Computed values

YHf₃Fe₈ (R3m, No. 160) was studied in r2SCAN, where its atomic volume equals 15.0 A^3/atom.

BaZnGa (Imm2, No. 44) was studied in r2SCAN (remark: metallic, and in good metals electrons carry most of the heat), where its electronic thermal conductivity from the Wiedemann–Franz law at 300 K equals 6.8 W/m-K, its B/G ratio equals 2.01, its longitudinal wave speed c_L equals 2.99 km/s, its transverse wave speed c_T equals 1.64 km/s, its average sound velocity equals 1.83 km/s, its Debye temp. equals 183 K and its glass limit of κ_lat equals 0.39 W/m-K.

Within r2SCAN+rVV10, Ge8Te7Se (R3m) (at 300 K) is found to have a percentage ratio of third-order to harmonic forces under classical thermal sampling of 22 and a four-phonon percentage of the total scattering rate of heat-carrying phonons of 11.

V₃RhAu (I4mm, No. 107) was studied in r2SCAN, where its zz component of the Rh electric-field-gradient tensor in its principal axis system equals -8.02 ×10²¹ V/m² and its (V_xx − V_yy)/V_zz at the Rh site equals 0.01.